{"formula": "tetragonal Mg4BaGe3", "sg": "P4/mmm", "xc": "vdW-DF-C09", "unit cell volume (8 atoms) [Å³]": 186.8, "volume per atom [Å³]": 23.35}
{"formula": "cubic Zn", "sg": "I-43d", "xc": "DFT-PBEsol", "unit cell volume (12 atoms) [Å³]": 181.3}
{"formula": "monoclinic Al3GaN4", "sg": "Cm", "xc": "DFT-r2SCAN", "unit cell volume (16 atoms) [Å³]": 170.4}
{"formula": "tetragonal InCo2Hf2", "sg": "P4/mbm", "xc": "PET-OMat-S (machine-learned potential)", "unit cell volume [Å³]": 167.4, "number of formula units Z": 2}